DFT results

formula, symmetry, system, measured, theory, result
InRhSe2Cl2, "P2_1/m, #11", -, -, "r²SCAN+rVV10, averaged at 300 K", direction-averaged hole mass 0.49 mₑ
vacancy-ordered double perovskite Rb2PdBr6, -, -, -, DD-r²SCANH with spin-orbit coupling, Eg^dir − Eg (DD-r2SCANH) 0.11 eV
K3Mn2Cl7, I4/mmm, -, "density = 2.45 g/cm³ (K3Mn2Cl7 type, tetragonal, pycnometry)", r²SCAN+U+rVV10, density 2.50 g/cm^3; energy above the convex hull of competing phases 19 meV/atom
1T-PtSe2, -, "atomically thin sheet, 1-layer", -, PBE+D3(BJ), cleaving energy 0.7 J m-2
SrLaVO4, "C2, #5", -, -, r²SCAN+U, net magnetization 0.0 μB/atom
Au2Sc3F15, "P-1, #2", -, -, r²SCAN+rVV10, density 3.79 g/cm^3; energy above the convex hull of competing phases 49 meV/atom; cohesive energy Ec 4.66 eV per atom
Sn2P2S6, "Cmc2_1, #36", -, -, r²SCAN+rVV10, E_form -0.4 eV per atom
half-Heusler YNiBi, -, -, -, LDA, computed minimum direct energy gap 0.680 eV
CsMoAsO6, "Ima2, #46", -, -, G0W0@r²SCAN, "computed minimum direct gap minus fundamental gap from G0W0, excluding exciton binding 0.00 eV"
Ta2Co3Si, "R-3m, #166", -, -, r²SCAN, density 12.52 g/cm^3; energy above the convex hull of competing phases 19 meV/atom; cohesive energy Ec 6.18 eV per atom; N(EF) 0.77 per eV per atom
SrMg2As2, "P-3m1, #164", -, -, r²SCAN, E_form -1.2 eV per atom
Co6PdPt, Pmma, -, -, r²SCAN, mean atomic volume 12 Å³/atom